Computed values

| crystal | space group | case | theory | remark | result |
|---|---|---|---|---|---|
| ScMg4Cu5 | P4/mmm | - | r2SCAN meta-GGA | - | hyperbolic bandwidth 0.00 eV; average imaginary part of the interband relative permittivity (800–2500 nm) 33 |
| ordered Cu3Ga0.25Al0.75 | P4/mmm | - | r2SCAN meta-GGA | - | optical dielectric constant (real part, 633 nm) -8.3; optical dielectric constant (imaginary part, 633 nm) 4.1 |
| zirconium lead selenide Zr5Pb3Se | P63/mcm | - | r2SCAN meta-GGA | without LO-TO splitting | highest Γ-point phonon frequency 267 cm⁻¹ |
| GeSeS | P21/c | missing germanium atom, in the growth regime where the defect forms most readily | r2SCAN+rVV10 with HSE06 band edges | further charges may be stable | defect formation energy at mid-gap 2.09 eV |
| intermetallic Ti2NbCo6Ni3 | R3m | biaxially strained by -1% in the (11-20) plane | r2SCAN meta-GGA | - | average volume per atom 11.3 A^3/atom |
| calcium zinc fluoride CaZn3F8 | Cm | - | r2SCAN meta-GGA | - | zz component of the Ca electric-field-gradient tensor in its principal axis system 1.65 ×10²¹ V/m²; EFG asymmetry (Ca) 0.32; Ca quadrupolar coupling constant C_Q (absolute value) 1.62 MHz; highest Ca NQR frequency 0.344 MHz |
| Ba2Zn2SiPb | P-6m2 | - | HSE06 hybrid DFT | - | frequency of the lowest Γ-point optical mode (negative values denote imaginary frequencies) 50.50 cm⁻¹ |
| intermetallic FeCo3Ga4 | Im-3m | - | DFT (PBEsol) | - | average volume per atom 11.4 A^3/atom |
| La3AuSiSe7 | P63 | - | HSE06 hybrid DFT | - | calculated energy gap 2.21 eV |
| intermetallic RhBi2 | C2/m | - | r2SCAN+rVV10 | - | second-order elastic constant C11 58.5 GPa; second-order elastic constant C12 36.4 GPa; second-order elastic constant C13 27.2 GPa; second-order elastic constant C22 91.9 GPa; second-order elastic constant C23 57.6 GPa; second-order elastic constant C33 82.4 GPa |
| calcium gallium iridium oxide Ca2GaIrO6 | P21/c | - | r2SCAN shifted to the HSE06 gap | - | static refractive index n(0) 2.76; optical dielectric constant 7.61; optical constant n at 589 nm 1.57; birefringence Δn at long wavelengths 0.166; birefringence value (Δn) at λ = 589 nm 1.225; optical absorption edge at 1 μm⁻¹ (direct transitions only) 1.53 eV |
| strontium calcium beryllium nitride SrCaBe4N4 | P-3m1 | - | r2SCAN meta-GGA | - | bulk modulus B 153 GPa |